DFT results

Q: What does r2SCAN+rVV10 give for Ba2ZrSe4 (I4/mmm)?
A: The mean Bader charge (Ba) is 1.50 e, the mean Bader charge (Zr) is 2.05 e and the mean Bader charge (Se) is -1.26 e.

Q: What does r2SCAN meta-GGA give for Rb2PdF4 (P4/mmm, No. 123) (remark: without LO-TO splitting)?
A: The highest zone-center phonon is 516 cm-1.